Simulation summary

compound & space group & method & remark & result \\
\hline
LaBiIn2O6 & Pmn21 & PET-OMAD-S (machine-learned potential) & - & volume of the conventional unit cell 278.5 Å³; number of atoms in the cell 20; volume per atom 13.92 Å³ \\
ZnAlSbTe & Pmn21 & r2SCAN+rVV10 & - & volume of the conventional unit cell 229.3 Å³; number of atoms in the cell 8; volume per atom 28.66 Å³ \\
hcp Cd & P63/mmc & PET-OMat-S (machine-learned potential) & doubtful: it relaxed to a cell whose proportions differ from the given one's by over 8% & volume of the conventional unit cell 45.32 Å³; number of atoms in the cell 2 \\
Ba2BiCoO6 & I4/mmm & r2SCAN+U & - & volume of the conventional unit cell (Z = 2) 282.6 Å³ \\
NbIr2Co & P4/mmm & HSE06 & - & volume of the conventional unit cell (Z = 1) 54.86 Å³ \\
RbPO3 & Immm & r²SCAN & - & volume of the conventional unit cell 376.0 Å³; number of formula units Z 4 \\
AgPdF3 & Pnma & r²SCAN & - & volume of the conventional unit cell 279.6 Å³; number of atoms in the cell 20 \\
Fe14O21·2H2O & C2 & r2SCAN+U+rVV10 & - & volume of the conventional unit cell 815.1 Å³; number of formula units Z 2 \\
Rb2CuF5 & Pnma & r²SCAN & - & volume of the conventional unit cell 505.9 Å³; number of formula units Z 4 \\
ZrNbGa & I4/mmm & r²SCAN & - & volume of the conventional unit cell 226.3 Å³; number of atoms in the cell 12 \\
AuInGeS4 & I-4 & PBEsol & - & volume of the conventional unit cell (Z = 2) 309.6 Å³ \\
TiVW2N2 & C2 & r²SCAN & - & volume of the conventional unit cell 138.3 Å³; number of atoms in the cell 12; volume per atom 11.53 Å³ \\
Cu2RhI6 & R-3 & rVV10 & - & volume of the conventional unit cell (hexagonal axes, Z = 3) 810.7 Å³ \\
ScTe & P63/mmc & GAM & - & volume of the conventional unit cell 209.6 Å³; number of formula units Z 4 \\
K2CaOsO6 & Fm-3m & PBE & - & volume of the conventional unit cell (Z = 4) 591.2 Å³; volume per atom 14.78 Å³ \\
FePt2Ni & P4/mmm & PBE & - & volume of the conventional unit cell (4 atoms) 54.77 Å³; volume per atom 13.69 Å³ \\
Cd3Mg3P4 & P-42m & PBE & - & volume of the conventional unit cell 230.2 Å³; number of formula units Z 1 \\
Rb3Nb2AsSe11 & Cc & r2SCAN+rVV10 & - & volume of the conventional unit cell 1974 Å³; number of atoms in the cell 68 \\
Ti2CoCu & I4/mmm & r²SCAN & - & volume of the conventional unit cell 219.9 Å³; number of formula units Z 4; volume per atom 13.74 Å³ \\
YCo3B2 & P6/mmm & OFR2 & - & volume of the conventional unit cell (Z = 1) 63.55 Å³ \\
InAlS2 & P-1 & PBEsol & - & volume of the conventional unit cell 186.3 Å³; number of formula units Z 2; volume per atom 23.28 Å³ \\
InF3 & Imma & r²SCAN & - & volume of the conventional unit cell (16 atoms) 257.9 Å³ \\
Al2Te2BrI & P1 & MACE-MPA-0+D3(BJ) (machine-learned potential) & - & volume of the conventional unit cell 206.3 Å³; number of formula units Z 1 \\
tetragonal PtS & - & PBEsol & - & volume of the conventional unit cell (Z = 2) 73.07 Å³ \\
Ba2Ti6O13 & C2/m & r2SCAN+U & - & volume of the conventional unit cell 539.3 Å³; number of atoms in the cell 42 \\
hexagonal close-packed Ni & - & PBEsol & - & volume of the conventional unit cell 20.79 Å³; number of atoms in the cell 2; volume per atom 10.39 Å³ \\
rhombohedral Sb2Te3 & R-3m & RPBE & it relaxed far from the starting structure & volume of the conventional unit cell (hexagonal axes, Z = 3) 644.7 Å³ \\
NaLiTiTeO6 & R3 & SevenNet-l3i5 (machine-learned potential) & - & volume of the conventional unit cell (hexagonal axes, Z = 3) 375.3 Å³ \\
Ge2Ga2Te5 & P-3m1 & PBEsol & - & volume of the conventional unit cell 233.8 Å³; number of atoms in the cell 9; volume per atom 25.97 Å³ \\
CaGa2S3Se & P1 & r2SCAN+rVV10 & - & volume of the conventional unit cell (Z = 1) 164.1 Å³; volume per atom 23.44 Å³ \\
K4IrO4 & C2/m & r²SCAN & - & volume of the conventional unit cell (18 atoms) 340.6 Å³; volume per atom 18.92 Å³ \\
PdZn3 & I4/mmm & r²SCAN & - & volume of the conventional unit cell 111.0 Å³; number of atoms in the cell 8 \\